Simulation summary

| Formula | Symmetry | System | Functional | Result |
|---|---|---|---|---|
| B19 IrMo | Pmma | (001) facet, Ir-terminated, with Mo beneath | r2SCAN meta-GGA | Δz of surface Ir (positive away from the slab center) -0.07 Å |
| N4Nb3Ti | Pm-3m | (211) facet, terminated by a half layer of Nb2N2, with TiNbN2 beneath | r2SCAN meta-GGA | Δz of surface Nb (positive away from the slab center) -0.35 Å; Δz of surface N (positive away from the slab center) -0.27 Å |
| Ca2NiO6W | P21/c | (010) facet, O-terminated, with O beneath | r2SCAN+U | Δz of surface O (positive away from the slab center) -0.09 Å |
| Y2Al | Pnma | (101) surface, ending in Al over Y and 2 Y | r2SCAN meta-GGA | Δz of surface Al (positive away from the slab center) -0.45 Å |
| AuS4V2 | Imm2 | (010) facet, terminated by a half layer of Au, with 2 S beneath | r2SCAN meta-GGA | Δz of surface Au (positive away from the slab center) -0.04 Å |
| NaCl-type lutetium monoselenide | - | (100) facet, LuSe-terminated, with LuSe beneath | r2SCAN meta-GGA | Δz of surface Lu (positive away from the slab center) -0.15 Å; Δz of surface Se (positive away from the slab center) 0.48 Å |
| Ba9Ge4O | I4/m | (001) facet, Ba9Ge4O-terminated, with Ba9Ge4O beneath | r2SCAN meta-GGA | Δz of surface O (positive away from the slab center) -0.23 Å; Δz of surface Ge (positive away from the slab center) -0.22 Å |
| AsBaMgPSr | Cmc21 | (010) facet, Ba-terminated, with As beneath | r2SCAN+rVV10 | Δz of surface Ba (positive away from the slab center) -0.25 Å |
| S4SiSnSr | P21/m | (001) facet, Sn-terminated, with S beneath | r2SCAN meta-GGA | Δz of surface Sn (positive away from the slab center) -0.73 Å |
| CaCu2Sn2 | C2/m | (010) facet, CaCu2Sn2-terminated, with CaCu2Sn2 beneath | r2SCAN meta-GGA | Δz of surface Sn (positive away from the slab center) 0.16 Å; Δz of surface Cu (positive away from the slab center) -0.07 Å; Δz of surface Ca (positive away from the slab center) -0.28 Å |
| P7Sr | P21/c | (001) facet, P-terminated, with P, P, P, P and P beneath | r2SCAN meta-GGA | Δz of surface P (positive away from the slab center) -1.58 Å |
| LuNbO4 | P2/c | (11-1) surface, ending in O over 2 O | r2SCAN meta-GGA | Δz of surface O (positive away from the slab center) 0.14 Å |
| BaMg2Si2O7 | C2/c | (110) surface, ending in half a plane of O over O | r2SCAN meta-GGA | Δz of surface O (positive away from the slab center) -0.11 Å |
| Ba2Y3Si2O8F5 | Pba2 | (100) surface, ending in F over O | r2SCAN meta-GGA | Δz of surface F (positive away from the slab center) -0.19 Å |
| NiGa2S4 | P-3m1 | (0001) surface, ending in S over Ga | r2SCAN+rVV10 | Δz of surface S (positive away from the slab center) 0.00 Å |
| InNZr3 | Cmcm | (010) facet, terminated by a half layer of In, with 2 Zr beneath | r2SCAN meta-GGA | Δz of surface In (positive away from the slab center) -0.01 Å |
| Ge2Mg4Sr | P42/mnm | (100) facet, terminated by a half layer of Sr, with Mg beneath | r2SCAN meta-GGA | Δz of surface Sr (positive away from the slab center) -0.21 Å |
| C4Sc5Ta | C2/m | (100) facet, Sc2C-terminated, with ScTaC2 beneath | r2SCAN meta-GGA | Δz of surface Sc (positive away from the slab center) -0.04 Å; Δz of surface C (positive away from the slab center) -0.06 Å |
| Al2O3 | Pna21 | (110) surface, ending in AlO (out of Al5O8) over Al4O7 (out of Al5O8) and Al6O8 | r2SCAN meta-GGA | Δz of surface Al (positive away from the slab center) -0.20 Å; Δz of surface O (positive away from the slab center) 0.07 Å |
| SrMnAsF | P4/nmm | (102) surface, ending in MnF over As | r2SCAN meta-GGA | Δz of surface Mn (positive away from the slab center) -0.17 Å; Δz of surface F (positive away from the slab center) -0.04 Å |
| PrRe4Si2 | Cmmm | (110) facet, terminated by a half layer of Pr, with Re beneath | r2SCAN meta-GGA | Δz of surface Pr (positive away from the slab center) -0.23 Å |
| CoNi3Si4 | P21/m | (100) facet, terminated by a half layer of Ni, with Si beneath | r2SCAN meta-GGA | Δz of surface Ni (positive away from the slab center) -0.08 Å |
| AlFeO5P | P21/c | (100) facet, Fe-terminated, with O beneath | r2SCAN+U | Δz of surface Fe (positive away from the slab center) -1.06 Å |
| NiRh3V2 | Cmmm | (110) facet, terminated by a half layer of Ni, with Rh beneath | r2SCAN meta-GGA | Δz of surface Ni (positive away from the slab center) -0.27 Å |
| BaSn | Cmcm | (110) surface, ending in Ba over Sn | r2SCAN meta-GGA | Δz of surface Ba (positive away from the slab center) -0.21 Å |
| N3ScY2 | Immm | (010) facet, N3ScY2-terminated, with N3ScY2 beneath | r2SCAN meta-GGA | Δz of surface Sc (positive away from the slab center) -0.17 Å; Δz of surface N (positive away from the slab center) -0.10 Å; Δz of surface Y (positive away from the slab center) -0.02 Å |
| NiSiV | Pnma | (001) facet, V-terminated, with Si beneath | r2SCAN meta-GGA | Δz of surface V (positive away from the slab center) -0.13 Å |
| C-type gadolinium sesquioxide | - | (111) facet, terminated by 3 O, with 3 O and 3 O beneath | r2SCAN meta-GGA | Δz of surface O (positive away from the slab center) -0.10 Å |
| CuPt-ordered InAs0.5P0.5 | - | (11-20) facet, In2AsP-terminated, with In2AsP beneath | r2SCAN+rVV10 | Δz of surface P (positive away from the slab center) 0.13 Å; Δz of surface As (positive away from the slab center) 0.36 Å |
| YAlGeO5 | Pbam | (201) surface, ending in O over O | r2SCAN meta-GGA | Δz of surface O (positive away from the slab center) 0.11 Å |
| Bi2GaO5 | C2/c | (20-1) facet, O-terminated, with O and Bi beneath | r2SCAN meta-GGA | Δz of surface O (positive away from the slab center) -0.11 Å |
| ordered CdTe0.5Se0.5 | I-42d | (110) facet, Cd-terminated, with TeSe beneath | r2SCAN+rVV10 | Δz of surface Cd (positive away from the slab center) -0.61 Å |